{"compound": "Ti₄Mn₅NiSi₂", "space_group": "Amm2", "system": "double counting: fixed, bands: r2scan, kelvin: 600", "method": "r2SCAN+DMFT at 600 K with a fixed double counting, paramagnetic", "band gap of the paramagnetic state from DMFT [eV]": 0.0, "largest long-time local moment (z component, paramagnetic DMFT) [μ_B]": 0.80, "largest instantaneous local magnetic moment along one axis from DMFT [μ_B]": 2.17}
{"compound": "LiPb(112̄0)/rhombohedral MoS₂(0001)", "method": "r2SCAN+rVV10 with HSE06 band edges", "remark": "this method failed a lab check: a barrier's change between two metals on one substrate", "Ec − EF at the interface [eV]": 0.352, "EF − Ev at the interface [eV]": 1.06}